DFT results

* α-Al(111)/hexagonal AuSn(0001): r²SCAN+rVV10 smallest cross-interface atomic separation 2.48 Å
* Na2HoErS4 (space group P2/m, #10): r²SCAN ΔEf -2.15 eV/atom
* CuAu-ordered GaAlN2, N_Al: r²SCAN with HSE06 band edges spectral width of the emission at T = 300 K (h⁺ capture, initial q = 0) 0.65 eV
* CuPt3 (space group Pmmm): r²SCAN (remark: without LO-TO splitting) highest phonon wavenumber at q = 0 (without LO–TO splitting) 193 cm⁻¹
* AgAu2Cu5 (space group Cmmm, #65): r²SCAN average distance from Ag to its 12 nearest neighbors 2.715 Å
* Cs2MnSiS4 (space group Fddd): r²SCAN+rVV10 V/N 30.0 Å³/atom
* As2TeSe2 (space group P21/c), (010) surface: r²SCAN+D4 E_surf 0.16 J m⁻²
* Zr2ZnGe (space group P21/m, #11): r²SCAN average Zr Bader charge 1.38 e, average Zn Bader charge -1.15 e, average Ge Bader charge -1.61 e
* Ba2CaAl2P4 (space group C2/m, #12), vanadium incorporated on the aluminum sublattice: r²SCAN+rVV10 with HSE06 band edges ZPL (e⁻ capture at q = +1) 0.65 eV, reorganisation energy λ for electron capture by a centre of charge +1 0.28 eV, mean energy of the phonons coupled to electron capture by a center of charge +1 37 meV, lower bound on the Huang–Rhys factor S for electron capture in charge state +1 7.6, classical NMP barrier (e⁻ capture, initial charge state +1) 0.13 eV, luminescence peak if a centre of charge +1 captures an electron radiatively 0.38 eV
* SnSb3S3Br5 (space group P1), (101) surface: r²SCAN+rVV10 E_surf 0.20 J m⁻²
* BaRhSn (space group P213, #198), Sn-119 Moessbauer spectrometry: r²SCAN δIS (Sn, rel. to CaSnO3 or SnO2) 1.92 mm/s, tin quadrupole splitting Δ -1.68 mm/s, Vzz(Sn) 20.2 ×10²¹ V/m², EFG asymmetry (Sn) 0.00
* Ca2BiVO6 (space group Cmc21, #36), temperature: 300: Boltzmann equation in PET-MAD, on a structure that the potential relaxed and DFT didn't direction-averaged lattice thermal conductivity at 300 K from the phonon BTE with a machine-learning interatomic potential 1.66 W m⁻¹ K⁻¹, largest eigenvalue of the κl tensor at 300 K (MLIP + BTE) 2.58 W m⁻¹ K⁻¹, κL along the lowest-κ direction at 300 K (MLIP, BTE) 1.00 W m⁻¹ K⁻¹, max/min LTC anisotropy at 300 K (MLIP-BTE) 2.57, directionally averaged lattice thermal conductivity κL of the isotopically pure crystal at 300 K from the phonon BTE with an ML potential 1.66 W m⁻¹ K⁻¹, mean ratio of phonon linewidth to phonon frequency at 300 K from the Boltzmann equation with MLIP force constants 3.95 %